First-principles data

Calculations on monoclinic FrAg<sub>2</sub>CuS<sub>2</sub> in C2/m, no. 12 with PBEsol yield a unit cell volume (Z = 2) of 356.5 Å³ and a volume per atom of 29.71 Å³. Calculations on tetragonal Ga<sub>5</sub>P<sub>2</sub>As<sub>3</sub> in I-4m2, no. 119 with PET-OMat-S (machine-learned potential) yield a conventional cell volume of 451.8 Å³ and a number of formula units Z of 2. With rVV10, we obtain for monoclinic V<sub>4</sub>C<sub>2</sub>As<sub>3</sub>P in Pm, no. 6 a unit cell volume of 150.2 Å³, a number of formula units Z of 1 and a volume per atom of 15.02 Å³. With r2SCAN+rVV10, we obtain for triclinic C<sub>10</sub>H<sub>11</sub>Cl<sub>4</sub>CuN<sub>3</sub> in P-1, no. 2 a unit-cell volume of 669.9 Å³, a number of atoms in the cell of 58 and a volume per atom of 11.55 Å³. With PBEsol, we obtain for Nb2Ir2SiGe in P-6m2 a unit cell volume (6 atoms) of 89.37 Å³. Calculations on cubic AuCuGaAl in F-43m, no. 216 with r2SCAN yield a unit cell volume (Z = 4) of 240.1 Å³ and a volume per atom of 15.01 Å³. Calculations on Pb4GeSn3 in P2 with r2SCAN yield a unit cell volume (8 atoms) of 294.9 Å³. With r2SCAN, we obtain for galena (PbS) in Fm-3m a unit-cell volume of 213.3 Å³ and a number of formula units Z of 4. With PET-OMat-S (machine-learned potential), we obtain for rhombohedral CuMnSeTe in R3m, no. 160 (remark: not the ground state) a volume of the conventional unit cell (hexagonal axes, Z = 3) of 240.2 Å³. Calculations on monoclinic MoIr<sub>5</sub> in P2/m, no. 10 with HSE06 yield a cell volume V (Z = 1) of 84.91 Å³ and a volume per atom of 14.15 Å³. Calculations on Sc2Co5NiB4 in Cmmm with MACE-MPA-0 (machine-learned potential) yield a volume of the unit cell of 244.6 Å³ and a number of atoms in the cell of 24. With MACE-MPA-0 (machine-learned potential), we obtain for BaIrPtO6 in P312 a cell volume of 143.5 Å³ and a number of atoms in the cell of 9. Calculations on tetragonal Ge<sub>2</sub>TiSnO<sub>6</sub> in P4mm, no. 99 with MACE-MPA-0 (machine-learned potential) yield a cell volume V (Z = 1) of 139.1 Å³. Calculations on orthorhombic RuPdGe<sub>2</sub> in Pmn2<sub>1</sub>, no. 31 with MACE-MPA-0 (machine-learned potential) yield a cell volume (Z = 2) of 125.5 Å³ and a volume per atom of 15.68 Å³. Calculations on La5P4S in Immm with r2SCAN+rVV10 yield a cell volume of 543.4 Å³ and a number of formula units Z of 2. Calculations on tetragonal ordered InP<sub>0.4</sub>As<sub>0.6</sub> in I-4m2, no. 119 with optB86b-vdW yield a unit-cell volume (20 atoms) of 554.6 Å³. With r2SCAN, we obtain for orthorhombic BaPdAl<sub>2</sub>O<sub>5</sub> in Cmcm, no. 63 a cell volume (36 atoms) of 478.4 Å³ and a volume per atom of 13.29 Å³. With vdW-DF3-opt2, we obtain for rhombohedral Mg<sub>3</sub>Hg<sub>2</sub>STe<sub>4</sub> in R3m, no. 160 a unit cell volume (hexagonal axes) of 969.0 Å³, a number of atoms in the cell of 30 and a volume per atom of 32.30 Å³. With PET-OMat-S (machine-learned potential), we obtain for trigonal HgAs<sub>2</sub>O<sub>6</sub> in P-31m, no. 162 a unit cell volume (9 atoms) of 108.7 Å³. Calculations on tetragonal Ra<sub>2</sub>TeF<sub>2</sub> in I4/mmm, no. 139 with HSE06 yield a unit cell volume of 291.9 Å³ and a number of atoms in the cell of 10. With MACE-MPA-0 (machine-learned potential), we obtain for monoclinic Ta<sub>4</sub>Ni<sub>5</sub>Ir<sub>3</sub> in C2/m, no. 12 a volume of the unit cell (24 atoms) of 337.8 Å³. Calculations on hexagonal Hf<sub>2</sub>Ta<sub>3</sub>NbN<sub>6</sub> in P-6m2, no. 187 with PET-OMAD-S (machine-learned potential) yield a cell volume of 128.6 Å³ and a number of formula units Z of 1. Calculations on tetragonal VNi<sub>2</sub>Pd in P4/mmm, no. 123 with PET-OMat-S (machine-learned potential) yield a unit cell volume of 49.97 Å³, a number of formula units Z of 1 and a volume per atom of 12.49 Å³. Calculations on α-HgI<sub>2</sub> in P4<sub>2</sub>/nmc, no. 137 with PET-OMAD-S+D3(BJ) (machine-learned potential) yield a conventional cell volume (6 atoms) of 218.8 Å³ and a volume per atom of 36.46 Å³.